Ga<sub>6</sub>PdY<sub>2</sub> (space group P-3m1, trigonal) was studied in r2SCAN, where its optical reflectivity R at 450 nm equals 60 %, its optical reflectivity R at 550 nm equals 58 %, its optical reflectivity R at 633 nm equals 61 % and its optical reflectivity R at 650 nm equals 61 %.

Within PET-OMat-S (machine-learned potential), Y3FeIn (space group Pm-3m) is found to have an atomic volume of 27.3 A^3/atom.

ZnBeTe<sub>2</sub> (space group I-42d, tetragonal) was studied in PBEsol, where its ε(0) equals 10.1.

AuAgBa<sub>3</sub> (space group P-1, triclinic) was studied in r2SCAN, where its DOS at the Fermi level equals 0.89 per eV per atom.

Within r2SCAN, Ga<sub>4</sub>Ta<sub>5</sub> (space group P6<sub>3</sub>/mcm, hexagonal) is found to have a Drude plasma frequency of 2.85 eV, a Fermi velocity v<sub>F</sub> (rms) of 4.21 ×10⁵ m/s, a ρ<sub>0</sub> × λ of 27.0 ×10⁻¹⁶ Ω m², a smallest principal plasma frequency of 2.63 eV, a max. plasma freq. of 3.25 eV and a ρλ along the most favorable axis of 23.3 ×10⁻¹⁶ Ω m².

RbSO4F (space group P-1) was studied in r2SCAN, where its highest longitudinal-optic (LO) polar mode frequency equals 1338 cm-1.

Rh<sub>4</sub>FeTi<sub>3</sub> (space group C2/m, monoclinic) was studied in r2SCAN, where its Drude plasma frequency equals 3.25 eV, its Fermi velocity v<sub>F</sub> (rms) equals 3.07 ×10⁵ m/s, its ρ<sub>0</sub> × λ equals 17.4 ×10⁻¹⁶ Ω m², its smallest principal plasma frequency equals 2.68 eV, its max. plasma freq. equals 4.00 eV and its ρλ along the most favorable axis equals 12.0 ×10⁻¹⁶ Ω m².

Within r2SCAN+U, MnLiO<sub>2</sub> (space group Pmmn, orthorhombic) is found to have a number of 3d electrons per manganese atom in filled states of 5.0, an occupied Mn 3d band center relative to the valence band maximum of -3.69 eV, a number of 2p electrons per oxygen atom in filled states of 5.2 and an occupied O 2p band center relative to the valence band maximum of -3.52 eV.

ordered GaSe<sub>0.5</sub>S<sub>0.5</sub> (space group P-3m1, trigonal) (T = 600 K) was studied in r2SCAN+rVV10, where its median v<sub>g</sub> of heat-carrying phonons along the κ<sub>max</sub> direction equals 2.0 km/s and its median phonon scattering time for heat-carrying modes in the direction of best heat conduction equals 15 ps.

Within r2SCAN with HSE06 band edges, Zn<sub>Cd</sub> in ordered Cd<sub>0.75</sub>Zn<sub>0.25</sub>S (space group P-43m, cubic) (at the chemical potential limit most favorable to the defect) is found to have a defect formation energy at mid-gap of 0.06 eV.

Within r2SCAN with spin–orbit coupling, GeV<sub>4</sub>Te<sub>8</sub> (space group F-43m, cubic) is found to have an orbital contribution to the V magnetic moment with spins oriented along the a axis of -0.023 μ_B.

TaV3Cr2B4 (space group I4/m) was studied in r2SCAN, where its crystallographic density D<sub>x</sub> equals 8.03 g cm⁻³, its E<sub>compound</sub> − E<sub>competing</sub> phases equals 44 meV atom⁻¹, its atomization energy per atom equals 6.06 eV atom⁻¹ and its electronic DOS g(E<sub>F</sub>) equals 0.28 per eV per atom.

Cd<sub>6</sub>TeSe<sub>5</sub> (space group P31m, trigonal) was studied in PBEsol, where its electron band mass equals 0.05 m_e.

Within r2SCAN+rVV10, the (101) surface of C3H4KN3OS3 (space group P-1) (ending in KH over 2 O, S, H and KC6H6N5S2, from the bulk band edges) is found to have a surface IP of 5.69 eV.

the Cu/ZnTe (001) metal-semiconductor junction was studied in r2SCAN with HSE06 band edges (remark: this method failed a lab check: a barrier's change between two contacts on one III–V crystal; this method failed a lab check: a barrier's change between two nitrides or other such compounds on Si or Ge), where its φ<sub>Bn</sub> equals 1.02 eV and its φ<sub>Bp</sub> equals 0.93 eV.

ordered Sc<sub>3</sub>PTe<sub>0.5</sub>Se<sub>1.5</sub> (space group C2/m, monoclinic) was studied in r2SCAN, where its elastic tensor component C<sub>44</sub> equals 76.0 GPa, its elastic tensor component C<sub>55</sub> equals 47.9 GPa, its elastic tensor component C<sub>66</sub> equals 45.2 GPa, its elastic tensor component C<sub>15</sub> equals 9.6 GPa, its elastic tensor component C<sub>25</sub> equals -7.1 GPa and its elastic tensor component C<sub>35</sub> equals -4.2 GPa.

Within a model fitted to full electron-phonon transport (PBEsol, on bands fitted to HSE06's, with spin-orbit coupling), GaP is found to have a highest direction-averaged hole power factor (PF), modeled by a fit to full matrix elements of 27 μW/(cm K²).

InAs<sub>4</sub>Al<sub>2</sub>N<sub>7</sub> (space group R3m, rhombohedral) was studied in PBEsol, where its atomic volume equals 14.5 A^3/atom.

CuNi (space group R-3m, rhombohedral) was studied in PBEsol+SOC, where its computed energy band gap equals 0.00 eV.

baddeleyite-type NbON (temperature: 300) was studied in HSE06, where its BTE-predicted c-direction phonon thermal conductivity κ<sub>ph</sub> at 300 K in HSE06 equals 20.23 W/m·K.

In5Ga2Sn4 (space group P2/m) was studied in r2SCAN, where its D(E<sub>F</sub>) with spin-orbit interaction equals 0.44 per eV per atom.

GaCo<sub>2</sub>Ge (space group P4/mmm, tetragonal) was studied in r2SCAN, where its optical reflectivity R at 450 nm equals 48 %, its optical reflectivity R at 550 nm equals 51 %, its optical reflectivity R at 633 nm equals 48 % and its optical reflectivity R at 650 nm equals 47 %.

Within r2SCAN+U, In<sub>2</sub>Co<sub>2</sub>O<sub>7</sub> (space group I4<sub>1</sub>/amd, tetragonal) is found to have a number of 2p electrons per oxygen atom in filled states of 4.9 and an occupied O 2p band center relative to the valence band maximum of -3.00 eV.

Ga<sub>2</sub>FeV<sub>3</sub> (space group Cmmm, orthorhombic) was studied in r2SCAN, where its DOS at the Fermi level equals 0.43 per eV per atom.